r2SCAN+rVV10 with HSE06 band edges run on Ga₂TeS₂ [I4₁md], tellurium on the sulfur site finished: E_ZPL (hole capture, initial charge -2) = 2.40 eV, relaxation energy E_rel (hole capture, initial charge -2) = 0.52 eV, average phonon energy ⟨ħω⟩ for hole trapping at a defect of charge -2 = 19 meV, lower-bound Huang-Rhys factor for capture of a hole by the defect with charge -2 = 27.6, classical hole capture barrier from the configuration coordinate diagram (initial charge -2) = 1.70 eV, luminescence band maximum for radiative capture of a hole by the defect with charge -2 = 1.88 eV
r2SCAN+rVV10 with HSE06 band edges run on GeAsSe [Pnna], chlorine incorporated on the selenium sublattice finished: E_ZPL (hole capture, initial charge 0) = 1.43 eV, relaxation energy E_rel (hole capture, initial charge 0) = 0.55 eV, average phonon energy ⟨ħω⟩ for hole trapping at a defect of charge 0 = 16 meV, lower-bound Huang-Rhys factor for capture of a hole by the defect with charge 0 = 35.2, classical hole capture barrier from the configuration coordinate diagram (initial charge 0) = 0.35 eV, luminescence band maximum for radiative capture of a hole by the defect with charge 0 = 0.88 eV
r2SCAN with HSE06 band edges run on KCu₄AsS₄ [P2₁], copper on the potassium site (remark: further charges may be stable) finished: E_ZPL (hole capture, initial charge -2) = 1.61 eV, relaxation energy E_rel (hole capture, initial charge -2) = 0.32 eV, average phonon energy ⟨ħω⟩ for hole trapping at a defect of charge -2 = 14 meV, lower-bound Huang-Rhys factor for capture of a hole by the defect with charge -2 = 23.0, classical hole capture barrier from the configuration coordinate diagram (initial charge -2) = 1.32 eV, luminescence band maximum for radiative capture of a hole by the defect with charge -2 = 1.29 eV
r2SCAN+rVV10 with HSE06 band edges run on bismuthinite (Bi2S3) [Pnma], V on Bi's site, site 4c at 0.01 0.25 0.17 finished: E_ZPL (hole capture, initial charge 0) = 1.01 eV, relaxation energy E_rel (hole capture, initial charge 0) = 0.58 eV, average phonon energy ⟨ħω⟩ for hole trapping at a defect of charge 0 = 16 meV, lower-bound Huang-Rhys factor for capture of a hole by the defect with charge 0 = 36.5, classical hole capture barrier from the configuration coordinate diagram (initial charge 0) = 0.08 eV, luminescence band maximum for radiative capture of a hole by the defect with charge 0 = 0.43 eV
r2SCAN+rVV10 with HSE06 band edges run on CsTmS2 [R-3m], Cs vacancy (remark: further charges may be stable) finished: zero-phonon line energy E_ZPL for capture of an electron by the defect with charge 0 = 2.64 eV, structural relaxation energy after a defect of charge 0 captures an electron = 0.55 eV, avg. phonon energy (e⁻ capture at q = 0) = 24 meV, Huang–Rhys factor S (lower bound, electron capture, q = 0) = 23.2, classical ΔEb for nonradiative electron capture at charge 0 = 1.99 eV, emission maximum assuming radiative electron capture by a center of charge 0 = 2.09 eV
r2SCAN with HSE06 band edges run on AgMg2GaS4 [I-42m], interstitial H finished: E_ZPL (hole capture, initial charge -1) = 1.81 eV, classical hole capture barrier from the configuration coordinate diagram (initial charge -1) = 0.15 eV
r2SCAN+rVV10 with HSE06 band edges run on CuTiPSe5 [P-1], Cu on Ti's site, site 2i at 0.23 0.5 0.5 (remark: further charges may be stable) finished: E_ZPL (hole capture, initial charge -2) = 0.72 eV, relaxation energy E_rel (hole capture, initial charge -2) = 0.14 eV, average phonon energy ⟨ħω⟩ for hole trapping at a defect of charge -2 = 19 meV, lower-bound Huang-Rhys factor for capture of a hole by the defect with charge -2 = 7.4, classical hole capture barrier from the configuration coordinate diagram (initial charge -2) = 0.60 eV, luminescence band maximum for radiative capture of a hole by the defect with charge -2 = 0.58 eV
r2SCAN with HSE06 band edges run on cadmium arsenate [P2₁/c], chlorine incorporated on the oxygen sublattice, Wyckoff 4e, x = 0.12, y = 0.56, z = 0.11 finished: E_ZPL (hole capture, initial charge -1) = 2.73 eV, relaxation energy E_rel (hole capture, initial charge -1) = 1.20 eV, average phonon energy ⟨ħω⟩ for hole trapping at a defect of charge -1 = 43 meV, classical hole capture barrier from the configuration coordinate diagram (initial charge -1) = 0.49 eV, luminescence band maximum for radiative capture of a hole by the defect with charge -1 = 1.53 eV, emission FWHM at room temperature for hole capture in charge state -1 = 0.65 eV
r2SCAN+rVV10 with HSE06 band edges run on Ge₂SeS [P2₁/m], fluorine incorporated on the sulfur sublattice (remark: further charges may be stable) finished: E_ZPL (hole capture, initial charge -1) = 0.83 eV, relaxation energy E_rel (hole capture, initial charge -1) = 0.29 eV, average phonon energy ⟨ħω⟩ for hole trapping at a defect of charge -1 = 18 meV, lower-bound Huang-Rhys factor for capture of a hole by the defect with charge -1 = 16.4, classical hole capture barrier from the configuration coordinate diagram (initial charge -1) = 0.25 eV, luminescence band maximum for radiative capture of a hole by the defect with charge -1 = 0.54 eV
r2SCAN with HSE06 band edges run on (H₃O)LiSO₄ [Pna2₁], interstitial oxygen finished: E_ZPL (hole capture, initial charge -2) = 4.55 eV, emission FWHM at room temperature for hole capture in charge state -2 = 1.02 eV
r2SCAN with HSE06 band edges run on Ba₂CaC₆O₆N₆ [R3̄], missing oxygen atom (remark: further charges may be stable) finished: zero-phonon line energy E_ZPL for capture of an electron by the defect with charge +1 = 3.76 eV, structural relaxation energy after a defect of charge +1 captures an electron = 1.51 eV, avg. phonon energy (e⁻ capture at q = +1) = 110 meV, classical ΔEb for nonradiative electron capture at charge +1 = 0.83 eV, emission maximum assuming radiative electron capture by a center of charge +1 = 2.25 eV, emission FWHM at room temperature for electron capture in charge state +1 = 0.97 eV
DD-RSH-CAM run on Bi2S6O21 [P-1], Pb on Bi's site, site 2i at 0.08 0.09 0.26 (remark: further charges may be stable) finished: zero-phonon line energy E_ZPL for capture of an electron by the defect with charge 0 = 6.19 eV, structural relaxation energy after a defect of charge 0 captures an electron = 1.94 eV, avg. phonon energy (e⁻ capture at q = 0) = 104 meV, classical ΔEb for nonradiative electron capture at charge 0 = 2.33 eV, emission maximum assuming radiative electron capture by a center of charge 0 = 4.25 eV, emission FWHM at room temperature for electron capture in charge state 0 = 1.08 eV
r2SCAN with HSE06 band edges run on ZnP2S6 [C2/c], interstitial Zn (remark: further charges may be stable) finished: zero-phonon line energy E_ZPL for capture of an electron by the defect with charge +1 = 1.63 eV, structural relaxation energy after a defect of charge +1 captures an electron = 0.69 eV, avg. phonon energy (e⁻ capture at q = +1) = 35 meV, Huang–Rhys factor S (lower bound, electron capture, q = +1) = 19.6, classical ΔEb for nonradiative electron capture at charge +1 = 0.33 eV, emission maximum assuming radiative electron capture by a center of charge +1 = 0.94 eV
r2SCAN with HSE06 band edges run on HP3-silicon disulfide, titanium incorporated on the silicon sublattice finished: E_ZPL (hole capture, initial charge -1) = 2.84 eV, relaxation energy E_rel (hole capture, initial charge -1) = 0.32 eV, average phonon energy ⟨ħω⟩ for hole trapping at a defect of charge -1 = 54 meV, lower-bound Huang-Rhys factor for capture of a hole by the defect with charge -1 = 5.9, classical hole capture barrier from the configuration coordinate diagram (initial charge -1) = 5.02 eV, luminescence band maximum for radiative capture of a hole by the defect with charge -1 = 2.53 eV
r2SCAN+rVV10 with HSE06 band edges run on zinc telluride, zinc on the tellurium site finished: E_ZPL (hole capture, initial charge -1) = 1.28 eV, relaxation energy E_rel (hole capture, initial charge -1) = 0.37 eV, luminescence band maximum for radiative capture of a hole by the defect with charge -1 = 0.91 eV, emission FWHM at room temperature for hole capture in charge state -1 = 0.33 eV
r2SCAN with HSE06 band edges run on monoclinic HfO2 [P21/c], S on O's site, site 4e at 0.43 0.17 0.66 (remark: further charges may be stable) finished: zero-phonon line energy E_ZPL for capture of an electron by the defect with charge +2 = 3.42 eV, structural relaxation energy after a defect of charge +2 captures an electron = 2.19 eV, avg. phonon energy (e⁻ capture at q = +2) = 50 meV, Huang–Rhys factor S (lower bound, electron capture, q = +2) = 44.1, classical ΔEb for nonradiative electron capture at charge +2 = 0.17 eV, emission maximum assuming radiative electron capture by a center of charge +2 = 1.23 eV
r2SCAN+rVV10 with HSE06 band edges run on HgCd₃Te₄ [I4̄2m], tellurium on the mercury site (remark: further charges may be stable) finished: zero-phonon line energy E_ZPL for capture of an electron by the defect with charge +1 = 0.77 eV, structural relaxation energy after a defect of charge +1 captures an electron = 0.44 eV, avg. phonon energy (e⁻ capture at q = +1) = 13 meV, Huang–Rhys factor S (lower bound, electron capture, q = +1) = 33.9, classical ΔEb for nonradiative electron capture at charge +1 = 0.06 eV
r2SCAN with HSE06 band edges run on columbite-type zinc metavanadate, aluminum incorporated on the zinc sublattice (remark: further charges may be stable) finished: E_ZPL (hole capture, initial charge 0) = 2.97 eV, relaxation energy E_rel (hole capture, initial charge 0) = 0.59 eV, average phonon energy ⟨ħω⟩ for hole trapping at a defect of charge 0 = 77 meV, lower-bound Huang-Rhys factor for capture of a hole by the defect with charge 0 = 7.7, classical hole capture barrier from the configuration coordinate diagram (initial charge 0) = 2.38 eV, luminescence band maximum for radiative capture of a hole by the defect with charge 0 = 2.38 eV
r2SCAN with HSE06 band edges run on 3R beta-copper(I) thiocyanate [R3m], interstitial copper finished: zero-phonon line energy E_ZPL for capture of an electron by the defect with charge +1 = 1.75 eV, structural relaxation energy after a defect of charge +1 captures an electron = 0.59 eV, emission maximum assuming radiative electron capture by a center of charge +1 = 1.16 eV, emission FWHM at room temperature for electron capture in charge state +1 = 0.45 eV
r2SCAN with HSE06 band edges run on RhPSe [P2₁3], fluorine incorporated on the selenium sublattice finished: E_ZPL (hole capture, initial charge 0) = 1.50 eV, relaxation energy E_rel (hole capture, initial charge 0) = 0.48 eV, average phonon energy ⟨ħω⟩ for hole trapping at a defect of charge 0 = 18 meV, lower-bound Huang-Rhys factor for capture of a hole by the defect with charge 0 = 26.7, classical hole capture barrier from the configuration coordinate diagram (initial charge 0) = 0.54 eV, luminescence band maximum for radiative capture of a hole by the defect with charge 0 = 1.02 eV
r2SCAN with HSE06 band edges run on Ca3WO6 [R-3], Ca on W's site, site 3b at 0 0 0.5 (remark: further charges may be stable) finished: zero-phonon line energy E_ZPL for capture of an electron by the defect with charge -1 = 2.98 eV, structural relaxation energy after a defect of charge -1 captures an electron = 0.56 eV, avg. phonon energy (e⁻ capture at q = -1) = 59 meV, Huang–Rhys factor S (lower bound, electron capture, q = -1) = 9.5, emission maximum assuming radiative electron capture by a center of charge -1 = 2.42 eV
r2SCAN with HSE06 band edges run on orthorhombic calcium zirconate [Pnma], missing oxygen atom, 4c site (0.46, 0.25, 0.61) (remark: further charges may be stable) finished: E_ZPL (hole capture, initial charge +1) = 3.69 eV, average phonon energy ⟨ħω⟩ for hole trapping at a defect of charge +1 = 54 meV, luminescence band maximum for radiative capture of a hole by the defect with charge +1 = 2.57 eV
r2SCAN+rVV10 with HSE06 band edges run on InAl₄Sb₅ [Imm2], interstitial antimony (remark: further charges may be stable) finished: zero-phonon line energy E_ZPL for capture of an electron by the defect with charge +1 = 0.87 eV, structural relaxation energy after a defect of charge +1 captures an electron = 0.52 eV, avg. phonon energy (e⁻ capture at q = +1) = 8 meV, Huang–Rhys factor S (lower bound, electron capture, q = +1) = 65.0, classical ΔEb for nonradiative electron capture at charge +1 = 0.06 eV
r2SCAN with HSE06 band edges run on AgCuAl₂Se₄ [I4̄2m], silicon incorporated on the aluminum sublattice finished: E_ZPL (hole capture, initial charge 0) = 1.50 eV, relaxation energy E_rel (hole capture, initial charge 0) = 0.38 eV, average phonon energy ⟨ħω⟩ for hole trapping at a defect of charge 0 = 24 meV, lower-bound Huang-Rhys factor for capture of a hole by the defect with charge 0 = 15.9, classical hole capture barrier from the configuration coordinate diagram (initial charge 0) = 0.83 eV, luminescence band maximum for radiative capture of a hole by the defect with charge 0 = 1.12 eV
r2SCAN with HSE06 band edges run on Sr3P6O6N8 [P-3], Si on N's site, site 6g at 0.03 0.33 0.39 finished: E_ZPL (hole capture, initial charge -1) = 3.12 eV, relaxation energy E_rel (hole capture, initial charge -1) = 0.83 eV, average phonon energy ⟨ħω⟩ for hole trapping at a defect of charge -1 = 83 meV, lower-bound Huang-Rhys factor for capture of a hole by the defect with charge -1 = 9.9, classical hole capture barrier from the configuration coordinate diagram (initial charge -1) = 1.59 eV, luminescence band maximum for radiative capture of a hole by the defect with charge -1 = 2.29 eV
r2SCAN with HSE06 band edges run on Li₅La₅Si₄N₁₂ [P4̄b2], lithium on the lanthanum site, Wyckoff 2d, x = 0, y = 0.5, z = 0.5 (remark: further charges may be stable) finished: zero-phonon line energy E_ZPL for capture of an electron by the defect with charge -1 = 2.49 eV, avg. phonon energy (e⁻ capture at q = -1) = 66 meV, emission maximum assuming radiative electron capture by a center of charge -1 = 1.87 eV
r2SCAN with HSE06 band edges run on Sr₄Hf₃SnO₁₂ [P1̄], lithium incorporated on the strontium sublattice, on the 2i (0.01, 0.52, 0.25) site finished: zero-phonon line energy E_ZPL for capture of an electron by the defect with charge 0 = 4.98 eV, structural relaxation energy after a defect of charge 0 captures an electron = 1.12 eV, avg. phonon energy (e⁻ capture at q = 0) = 50 meV, Huang–Rhys factor S (lower bound, electron capture, q = 0) = 22.3, classical ΔEb for nonradiative electron capture at charge 0 = 3.30 eV, emission maximum assuming radiative electron capture by a center of charge 0 = 3.85 eV
r2SCAN with HSE06 band edges run on yttrium carbonate [I2₁3], chlorine incorporated on the oxygen sublattice, 12b position, fractional coordinates 0.48, 0, 0.25 (remark: further charges may be stable) finished: E_ZPL (hole capture, initial charge 0) = 4.21 eV, relaxation energy E_rel (hole capture, initial charge 0) = 2.72 eV, average phonon energy ⟨ħω⟩ for hole trapping at a defect of charge 0 = 73 meV, lower-bound Huang-Rhys factor for capture of a hole by the defect with charge 0 = 37.5, classical hole capture barrier from the configuration coordinate diagram (initial charge 0) = 0.20 eV, luminescence band maximum for radiative capture of a hole by the defect with charge 0 = 1.49 eV
r2SCAN+rVV10 with HSE06 band edges run on C₁₇H₁₀AgF₅N₄O₂ [P1̄], sulfur incorporated on the fluorine sublattice, on the 2i (0.39, 0.67, 0.2) site finished: E_ZPL (hole capture, initial charge -1) = 1.76 eV, relaxation energy E_rel (hole capture, initial charge -1) = 0.36 eV, luminescence band maximum for radiative capture of a hole by the defect with charge -1 = 1.40 eV
r2SCAN+rVV10 with HSE06 band edges run on Sr2Si2Se5 [P21/c], N on Se's site, site 4e at 0.09 0.08 0.94 (remark: further charges may be stable) finished: zero-phonon line energy E_ZPL for capture of an electron by the defect with charge 0 = 2.31 eV, structural relaxation energy after a defect of charge 0 captures an electron = 0.64 eV, avg. phonon energy (e⁻ capture at q = 0) = 22 meV, Huang–Rhys factor S (lower bound, electron capture, q = 0) = 29.5, classical ΔEb for nonradiative electron capture at charge 0 = 1.09 eV, emission maximum assuming radiative electron capture by a center of charge 0 = 1.67 eV
r2SCAN with HSE06 band edges run on β-Ga2Se3 [Cc], Se on Ga's site, site 4a at 0.03 0.25 0.5 finished: zero-phonon line energy E_ZPL for capture of an electron by the defect with charge 0 = 1.30 eV, structural relaxation energy after a defect of charge 0 captures an electron = 0.43 eV, avg. phonon energy (e⁻ capture at q = 0) = 22 meV, Huang–Rhys factor S (lower bound, electron capture, q = 0) = 19.6, classical ΔEb for nonradiative electron capture at charge 0 = 0.43 eV, emission maximum assuming radiative electron capture by a center of charge 0 = 0.86 eV
HSE06 hybrid DFT run on theta-alumina, carbon incorporated on the oxygen sublattice, on the 4i (0.5, 0, 0.76) site (remark: further charges may be stable) finished: E_ZPL (hole capture, initial charge -1) = 3.97 eV, relaxation energy E_rel (hole capture, initial charge -1) = 1.45 eV, average phonon energy ⟨ħω⟩ for hole trapping at a defect of charge -1 = 69 meV, lower-bound Huang-Rhys factor for capture of a hole by the defect with charge -1 = 20.9, classical hole capture barrier from the configuration coordinate diagram (initial charge -1) = 1.09 eV, luminescence band maximum for radiative capture of a hole by the defect with charge -1 = 2.51 eV